First-principles data

crystal  symmetry  functional  remark  result
MnFe2Al3  Cmmm  OFR2  another spin order may be lower  magnetic moment per formula unit 3.17 μB
FePd3B  Pm-3m  DFT-r2SCAN  -  total magnetic moment 0.00 μB per formula unit
KCuSc2Se4  Cmcm  DFT-r2SCAN  -  net moment 0.00 μB per formula unit
FeSeS  P2_13  DFT-r2SCAN  -  net moment 0.00 μB per formula unit
Sr2ScOsO6  C2/m  DFT-r2SCAN  -  net magnetic moment per formula unit 0.00 μB
Ta5C3S4  P3m1  DFT-PBE  -  magnetic moment 0.00 μB per formula unit
CoCu  P-3m1  MVS  other calculations of this phase find no net moment  magnetic moment 1.80 μB/formula unit
Ta2Re  I4/mmm  DFT-PBE  -  total magnetic moment 0.00 μB/formula unit
Sc3MgN  Pm-3m  DFT-r2SCAN  -  total spin moment 0.00 μB/formula unit
URhSi  Pnma  DFT-r2SCAN  -  magnetic moment 0.00 μB per formula unit
FeGaGe2  C2/m  DFT-r2SCAN  the magnetic order is undecided  magnetic moment per formula unit 0.00 μB
CsV2F7  C2  r²SCAN+U  -  magnetic moment 0.00 μB/formula unit
Y2PdGe3  P6/mmm  DFT-r2SCAN  -  magnetic moment 0.00 μB per formula unit
cubic Laves phase NbCo2  -  RPBE  -  magnetic moment 0.69 μB/formula unit
Ti8Mo2Rh  C2/m  DFT-r2SCAN  -  total magnetic moment per formula unit 0.00 μB
NaRhPtSi  Cmcm  DFT-r2SCAN  -  total spin moment 0.00 μB per formula unit